{"compound": "L12 Fe3Ga", "space_group": "Pm-3m", "system": "+0.75% uniaxial strain along [111]", "method": "PBEsol+SOC", "density of states within about 0.2 eV of the Fermi level [states/eV per atom]": 0.561, "largest spin moment on one atom [μB]": 2.312, "largest orbital moment on one atom, in size [μB]": 0.059, "experiment": "unstrained Fe3Ga (Fm-3m): ordered moment 2.18 μB (for Fe, 298 K, site D)"}
{"compound": "Rh2RuHf3", "space_group": "P4/mmm, tetragonal", "system": "pressure: 16 GPa", "method": "mBEEF", "density of states within about 0.2 eV of the Fermi level [states/eV per atom]": 0.663}
{"compound": "tetragonal FeSi2", "system": "uniaxially strained by +1% along [001]", "method": "r²SCAN", "density of states within about 0.2 eV of the Fermi level [states/eV per atom]": 0.382, "mean Fermi velocity [10⁵ m/s]": 2.638, "energy relative to the unstrained cell [meV/atom]": 1.678, "uniaxial stress, positive in tension [GPa]": 4.365}
{"compound": "CuAg", "space_group": "Cmmm, orthorhombic", "method": "HSE", "density of states within about 0.2 eV of the Fermi level [states/eV per atom]": 0.217}
{"compound": "CuO", "space_group": "Cmce, orthorhombic", "system": "uniaxially strained by +1% along [100]", "method": "LDA", "density of states within about 0.2 eV of the Fermi level [states/eV per atom]": 0.755}
{"compound": "AuTa", "space_group": "P4/mmm, tetragonal", "method": "rMS-RPBEl", "density of states within about 0.2 eV of the Fermi level [states/eV per atom]": 0.647, "mean Fermi velocity [10⁵ m/s]": 6.452}
{"compound": "Cu8Ge", "space_group": "I4/mmm", "method": "r²SCAN", "density of states within about 0.2 eV of the Fermi level [states/eV per atom]": 0.252}
{"compound": "Sr2LiAuIn4", "space_group": "Amm2", "method": "vdW-DF-cx", "density of states within about 0.2 eV of the Fermi level [states/eV per atom]": 0.451}
{"compound": "Sb2CuTe4", "space_group": "P3m1, trigonal", "method": "rev-vdW-DF2", "density of states within about 0.2 eV of the Fermi level [states/eV per atom]": 0.483}
{"compound": "Sr2IrPtGa4", "space_group": "Amm2", "method": "MS-PBEl", "density of states within about 0.2 eV of the Fermi level [states/eV per atom]": 0.430}
{"compound": "AlAg2Y3", "space_group": "P-3m1, trigonal", "system": "(10-10) face, 17.5-Å-thick slab", "method": "rev-vdW-DF2", "density of states within about 0.2 eV of the Fermi level [states/eV per atom]": 0.849}
{"compound": "Hf2In2C", "space_group": "R-3m", "method": "HSE12s", "density of states within about 0.2 eV of the Fermi level [states/eV per atom]": 0.298}
{"compound": "Zn2AgPd6", "space_group": "Fmmm, orthorhombic", "system": "(001) face, 12.0-Å-thick slab", "method": "r²SCAN", "density of states within about 0.2 eV of the Fermi level [states/eV per atom]": 0.523}
{"compound": "Ni2ZrMg", "space_group": "Fm-3m, cubic", "method": "GGA-PBEsol", "density of states within about 0.2 eV of the Fermi level [states/eV per atom]": 0.707, "mean Fermi velocity [10⁵ m/s]": 4.601}
{"compound": "Ag2SbTe", "space_group": "P-6m2, hexagonal", "method": "HSE", "density of states within about 0.2 eV of the Fermi level [states/eV per atom]": 0.451}
{"compound": "ZnMgSSe", "space_group": "P4/mmm, tetragonal", "method": "HSE", "density of states within about 0.2 eV of the Fermi level [states/eV per atom]": 0.049}
{"compound": "Zr4FeIr3", "space_group": "I4/mmm", "method": "r²SCAN", "density of states within about 0.2 eV of the Fermi level [states/eV per atom]": 0.600, "spin polarisation near the Fermi level [%]": 23.58, "shear modulus (Hill average) [GPa]": 49.05, "Young's modulus (Hill average) [GPa]": 134.9, "elastic constant C11 [GPa]": 257.0, "elastic constant C12 [GPa]": 142.2}
{"compound": "TaNbVN3", "space_group": "P3m1", "system": "+1% biaxial strain in the (0001) plane", "method": "HSE", "density of states within about 0.2 eV of the Fermi level [states/eV per atom]": 0.030}
{"compound": "Cu2AsSe2S", "space_group": "Cmc2_1, orthorhombic", "system": "(010) face, 11.0-Å-thick slab", "method": "LDA", "density of states within about 0.2 eV of the Fermi level [states/eV per atom]": 0.593}
{"compound": "PbGe7", "space_group": "P-4m2", "method": "TASK", "density of states within about 0.2 eV of the Fermi level [states/eV per atom]": 0.013}
{"compound": "RuSi2Al6", "space_group": "P-62m, hexagonal", "method": "TM", "density of states within about 0.2 eV of the Fermi level [states/eV per atom]": 0.297}
{"compound": "Ag3Pt", "space_group": "Pm-3m, cubic", "system": "pressure: 2 GPa", "method": "SCAN", "remark": "doubtful", "density of states within about 0.2 eV of the Fermi level [states/eV per atom]": 0.264}
{"compound": "Cu2CaSrO4", "space_group": "I4/mmm, tetragonal", "method": "AM05", "density of states within about 0.2 eV of the Fermi level [states/eV per atom]": 0.189}
{"compound": "TaS2", "space_group": "R-3m, rhombohedral", "system": "shear strain of +0.75% between the [11-20] and [0001] directions", "method": "r²SCAN+D3(BJ)", "density of states within about 0.2 eV of the Fermi level [states/eV per atom]": 0.503, "mean Fermi velocity [10⁵ m/s]": 5.321, "energy relative to the unstrained cell [meV/atom]": 0.032, "shear stress [GPa]": 0.070}